Computed values

r2SCAN gives Sc<sub>6</sub>NbIn<sub>5</sub> in Cmmm an energy above the convex hull of 29 meV atom⁻¹, a cohesion energy of 4.01 eV/atom, a N(E<sub>F</sub>) of 0.73 per eV per atom, an unenhanced Sommerfeld coefficient γ of 20.8 mJ/(mol K²) and a density of 5.90 g/cm3.

r2SCAN+rVV10 predicts that Cs3Na2LaCl9 in P-3m1 has an energy above the convex hull of 84 meV atom⁻¹, a cohesion energy of 3.61 eV/atom, a N(E<sub>F</sub>) of 0.47 per eV per atom, an unenhanced Sommerfeld coefficient γ of 16.7 mJ/(mol K²) and a density of 3.16 g/cm3.

r2SCAN+U predicts that SrV<sub>7</sub>O<sub>12</sub> in C2/m has an energy above the convex hull of 108 meV atom⁻¹, a N(E<sub>F</sub>) of 0.17 per eV per atom, an unenhanced Sommerfeld coefficient γ of 8.2 mJ/(mol K²) and a density of 5.06 g/cm3.

r2SCAN gives Ca3PtAu in P21/c an energy above the convex hull of 36 meV atom⁻¹, a cohesion energy of 3.88 eV/atom, a N(E<sub>F</sub>) of 0.50 per eV per atom, an unenhanced Sommerfeld coefficient γ of 5.90 mJ/(mol K²), a density of 6.32 g/cm3 and a formation enthalpy with spin-orbit coupling of -0.785 eV/atom.

r2SCAN+rVV10 gives CuSnSb2 in I-42d an energy above the convex hull of 91 meV atom⁻¹, a cohesion energy of 3.21 eV/atom, a N(E<sub>F</sub>) of 0.53 per eV per atom, an unenhanced Sommerfeld coefficient γ of 4.96 mJ/(mol K²), a density of 6.08 g/cm3 and a formation enthalpy with spin-orbit coupling of 0.081 eV/atom.

r2SCAN gives LaCe<sub>2</sub>Cu<sub>4</sub>Si<sub>4</sub> in Immm an energy above the convex hull of 0.0 meV atom⁻¹, a cohesion energy of 4.83 eV/atom, a N(E<sub>F</sub>) of 0.62 per eV per atom, an unenhanced Sommerfeld coefficient γ of 16.1 mJ/(mol K²) and a density of 6.29 g/cm3.

r2SCAN gives VMoNi<sub>2</sub> in P4/mmm an energy above the convex hull of 98 meV atom⁻¹, a cohesion energy of 4.99 eV/atom, a N(E<sub>F</sub>) of 0.70 per eV per atom, an unenhanced Sommerfeld coefficient γ of 6.60 mJ/(mol K²) and a density of 8.97 g/cm3.

r2SCAN+rVV10 gives TlNp<sub>2</sub>Br<sub>8</sub> in P-1 an energy above the convex hull of 24 meV atom⁻¹, a cohesion energy of 3.80 eV/atom, a N(E<sub>F</sub>) of 0.40 per eV per atom, an unenhanced Sommerfeld coefficient γ of 10.2 mJ/(mol K²), a density of 6.66 g/cm3 and a formation enthalpy with spin-orbit coupling of -1.573 eV/atom.

r2SCAN predicts that Ca<sub>2</sub>Pd<sub>7</sub>Si<sub>4</sub> in Pmn2<sub>1</sub> has an energy above the convex hull of 0.0 meV atom⁻¹, a cohesion energy of 4.77 eV/atom, a N(E<sub>F</sub>) of 0.33 per eV per atom, an unenhanced Sommerfeld coefficient γ of 10.1 mJ/(mol K²) and a density of 7.14 g/cm3.

r2SCAN predicts that Er<sub>5</sub>NiPb<sub>3</sub> in P6<sub>3</sub>/mcm (remark: 4f levels left out) has an energy above the convex hull of 11 meV atom⁻¹, a N(E<sub>F</sub>) of 0.71 per eV per atom, an unenhanced Sommerfeld coefficient γ of 15.03 mJ/(mol K²), a density of 10.8 g/cm3 and a formation enthalpy with spin-orbit coupling of -0.657 eV/atom.

r2SCAN gives Y3Rh2IrSn3 in P-62m an energy above the convex hull of 14 meV atom⁻¹, a cohesion energy of 5.39 eV/atom, a N(E<sub>F</sub>) of 0.95 per eV per atom, an unenhanced Sommerfeld coefficient γ of 20.16 mJ/(mol K²), a density of 8.93 g/cm3 and a formation enthalpy with spin-orbit coupling of -0.924 eV/atom.

r2SCAN+rVV10 gives La<sub>2</sub>PTe in R3m an energy above the convex hull of 62 meV atom⁻¹, a cohesion energy of 5.48 eV/atom, a N(E<sub>F</sub>) of 0.69 per eV per atom, an unenhanced Sommerfeld coefficient γ of 6.52 mJ/(mol K²), a density of 5.90 g/cm3 and a formation enthalpy with spin-orbit coupling of -1.850 eV/atom.

r2SCAN gives Sr3In7Ga2 in Cmmm an energy above the convex hull of 80 meV atom⁻¹, a cohesion energy of 2.74 eV/atom, a N(E<sub>F</sub>) of 0.42 per eV per atom, an unenhanced Sommerfeld coefficient γ of 11.9 mJ/(mol K²) and a density of 5.99 g/cm3.

r2SCAN gives Co3Ni2Ir2 in C2/m an energy above the convex hull of 62 meV atom⁻¹, a cohesion energy of 5.35 eV/atom, a N(E<sub>F</sub>) of 0.91 per eV per atom, an unenhanced Sommerfeld coefficient γ of 15.05 mJ/(mol K²), a density of 13.48 g/cm3 and a formation enthalpy with spin-orbit coupling of 0.039 eV/atom.

r2SCAN predicts that Sc<sub>4</sub>RhIr<sub>2</sub>Ga in R-3m has an energy above the convex hull of 21 meV atom⁻¹, a cohesion energy of 5.82 eV/atom, a N(E<sub>F</sub>) of 0.37 per eV per atom, an unenhanced Sommerfeld coefficient γ of 7.04 mJ/(mol K²), a density of 8.96 g/cm3 and a formation enthalpy with spin-orbit coupling of -0.978 eV/atom.

r2SCAN gives BaAuGa<sub>2</sub>Ge in P4mm an energy above the convex hull of 36 meV atom⁻¹, a cohesion energy of 3.55 eV/atom, a N(E<sub>F</sub>) of 0.36 per eV per atom, an unenhanced Sommerfeld coefficient γ of 4.25 mJ/(mol K²), a density of 8.00 g/cm3 and a formation enthalpy with spin-orbit coupling of -0.558 eV/atom.